{"compound": "Fm-3m NaF(100) on Ia-3 AgSbF6(100)", "method": "r²SCAN+rVV10 with HSE06 band edges", "valence band offset (NaF relative to AgSbF6) [eV]": -0.370, "conduction band offset (NaF relative to AgSbF6) [eV]": 5.13}
{"compound": "F-43m BeS(100) on F-43m BAs(100), fit 3", "method": "r²SCAN+rVV10 with HSE06 band edges", "remark": "this method missed its lab check", "valence band offset (BeS relative to BAs) [eV]": -1.73, "conduction band offset (BeS relative to BAs) [eV]": 0.59}
{"compound": "BaCO3 (001) (Pnma)/AlInN2 (010) (Pmc2_1) [wurtzite (10-10)] stack", "method": "r²SCAN+rVV10 with HSE06 band edges", "valence band offset (BaCO3 relative to AlInN2) [eV]": -2.67, "conduction band offset (BaCO3 relative to AlInN2) [eV]": 1.08}
{"compound": "CdF2 (111) (Fm-3m)/Rb2Se (111) (Fm-3m) stack", "method": "r²SCAN+rVV10 with HSE06 band edges", "valence band offset (CdF2 relative to Rb2Se) [eV]": -4.93, "conduction band offset (CdF2 relative to Rb2Se) [eV]": -2.33}
{"compound": "BaTiO3 (010) (Amm2)/GaN (110) (F-43m) stack", "method": "r²SCAN+rVV10 with HSE06 band edges", "valence band offset (BaTiO3 relative to GaN) [eV]": -1.87, "conduction band offset (BaTiO3 relative to GaN) [eV]": -1.36}
{"compound": "SrGeTeO6 (0001) (P312)/ZnTiO3 (0001) (R-3) stack", "method": "r²SCAN+rVV10 with HSE06 band edges", "valence band offset (SrGeTeO6 relative to ZnTiO3) [eV]": -1.07, "conduction band offset (SrGeTeO6 relative to ZnTiO3) [eV]": -0.588}
{"compound": "GeSe (100) (Pnma)/PbO (100) (Pbcm) stack", "method": "r²SCAN+rVV10 with HSE06 band edges", "valence band offset (GeSe relative to PbO) [eV]": 0.74, "conduction band offset (GeSe relative to PbO) [eV]": -0.83}
{"compound": "Th3N4 (0001) (R-3m)/ZnSe (111)B (F-43m) stack, fit 2", "method": "r²SCAN+rVV10 with HSE06 band edges", "valence band offset (Th3N4 relative to ZnSe) [eV]": 0.936, "conduction band offset (Th3N4 relative to ZnSe) [eV]": 0.830}